First-principles data

Within r2SCAN, MgZrAu in P-62m, hexagonal is found to have a unscreened plasma energy of free electrons of 3.06 eV, a least unscreened plasma energy over polarisations of 2.11 eV, a lowest plasmon of 13.24 eV, a plasmonic quality −ε1/ε2 at 633 nm of 0.45, a sunlight absorbed by an opaque piece of 40 % and a daylight through a 10 nm film of 28 %.
La2YPt4Ge3 in P-4m2, tetragonal was studied in r2SCAN, where its unscreened plasma energy of free electrons equals 3.47 eV, its least unscreened plasma energy over polarisations equals 3.22 eV, its lowest plasmon equals 13.77 eV, its sunlight absorbed by an opaque piece equals 49 %, its daylight through a 10 nm film equals 33 % and its width of hyperbolic range equals 0.00 eV.
Heusler Ni2MnSn in Fm-3m, cubic was studied in r2SCAN, where its unscreened plasma energy of free electrons equals 6.24 eV, its lowest plasmon equals 14.55 eV, its sunlight absorbed by an opaque piece equals 44 %, its daylight through a 10 nm film equals 38 % and its mean interband ε2 from 800 to 2500 nm equals 11.
Within r2SCAN, LaPtCuGe2 in P4/nmm, tetragonal is found to have a unscreened plasma energy of free electrons of 5.06 eV, a least unscreened plasma energy over polarisations of 3.93 eV, a lowest plasmon of 14.23 eV, a sunlight absorbed by an opaque piece of 43 %, a daylight through a 10 nm film of 32 % and a width of hyperbolic range of 0.00 eV.
Mn2TaGe in I4/mmm was studied in r2SCAN, where its unscreened plasma energy of free electrons equals 3.11 eV, its least unscreened plasma energy over polarisations equals 2.96 eV, its lowest plasmon equals 19.38 eV, its plasmonic quality −ε1/ε2 at 633 nm equals 0.03, its sunlight absorbed by an opaque piece equals 41 % and its daylight through a 10 nm film equals 19 %.
Within r2SCAN, CaLaRh2In4 in Amm2, orthorhombic is found to have a unscreened plasma energy of free electrons of 3.81 eV, a least unscreened plasma energy over polarisations of 3.43 eV, a lowest plasmon of 12.15 eV, a sunlight absorbed by an opaque piece of 44 %, a daylight through a 10 nm film of 29 % and a width of hyperbolic range of 0.00 eV.
Within r2SCAN, TaNbPdPt in P4mm, tetragonal is found to have a unscreened plasma energy of free electrons of 4.87 eV, a least unscreened plasma energy over polarisations of 3.93 eV, a lowest plasmon of 12.64 eV, a sunlight absorbed by an opaque piece of 42 %, a daylight through a 10 nm film of 19 % and a width of hyperbolic range of 0.00 eV.
BaRu4B4 in P42/n, tetragonal was studied in r2SCAN, where its unscreened plasma energy of free electrons equals 2.27 eV, its least unscreened plasma energy over polarisations equals 2.12 eV, its lowest plasmon equals 19.41 eV, its sunlight absorbed by an opaque piece equals 47 %, its daylight through a 10 nm film equals 22 % and its width of hyperbolic range equals 0.00 eV.
Within r2SCAN, Heusler Cu2HfAl is found to have a unscreened plasma energy of free electrons of 5.82 eV, a lowest plasmon of 16.36 eV, an interband onset of 0.48 eV, a plasmonic quality −ε1/ε2 at 633 nm of 0.07, a sunlight absorbed by an opaque piece of 47 % and a daylight through a 10 nm film of 32 %.
Within r2SCAN, Pt12AuSb3 in P4/mmm, tetragonal is found to have a unscreened plasma energy of free electrons of 2.22 eV, a least unscreened plasma energy over polarisations of 2.00 eV, a lowest plasmon of 22.89 eV, a sunlight absorbed by an opaque piece of 40 %, a daylight through a 10 nm film of 13 % and a width of hyperbolic range of 0.00 eV.
Within r2SCAN+rVV10, Ba2Au3SnSb4 in P-4m2, tetragonal is found to have a unscreened plasma energy of free electrons of 4.21 eV, a least unscreened plasma energy over polarisations of 1.08 eV, a lowest plasmon of 11.16 eV, a sunlight absorbed by an opaque piece of 44 %, a daylight through a 10 nm film of 26 % and a width of hyperbolic range of 0.26 eV.
La3Pt2Au4 in C2/m, monoclinic was studied in r2SCAN, where its unscreened plasma energy of free electrons equals 3.63 eV, its least unscreened plasma energy over polarisations equals 3.09 eV, its lowest plasmon equals 11.44 eV, its sunlight absorbed by an opaque piece equals 46 %, its daylight through a 10 nm film equals 40 % and its width of hyperbolic range equals 0.00 eV.
HfIrPtZn in I-4m2 was studied in r2SCAN, where its unscreened plasma energy of free electrons equals 5.74 eV, its least unscreened plasma energy over polarisations equals 3.44 eV, its lowest plasmon equals 15.30 eV, its sunlight absorbed by an opaque piece equals 43 %, its daylight through a 10 nm film equals 21 % and its width of hyperbolic range equals 0.62 eV.
Within r2SCAN, Zr8Ga2C3N3 in P-3m1, trigonal is found to have a unscreened plasma energy of free electrons of 2.77 eV, a least unscreened plasma energy over polarisations of 1.87 eV, a lowest plasmon of 15.68 eV, a plasmonic quality −ε1/ε2 at 633 nm of 0.09, a sunlight absorbed by an opaque piece of 43 % and a daylight through a 10 nm film of 24 %.
Within r2SCAN, La2Au3Sn in Pmm2, orthorhombic is found to have a unscreened plasma energy of free electrons of 3.44 eV, a least unscreened plasma energy over polarisations of 2.62 eV, a lowest plasmon of 11.27 eV, a plasmonic quality −ε1/ε2 at 633 nm of 0.04, a sunlight absorbed by an opaque piece of 44 % and a daylight through a 10 nm film of 33 %.
Sc3Pd4Cu in R-3m, rhombohedral was studied in r2SCAN, where its unscreened plasma energy of free electrons equals 5.29 eV, its least unscreened plasma energy over polarisations equals 5.16 eV, its lowest plasmon equals 10.50 eV, its plasmonic quality −ε1/ε2 at 633 nm equals 0.16, its sunlight absorbed by an opaque piece equals 39 % and its daylight through a 10 nm film equals 44 %.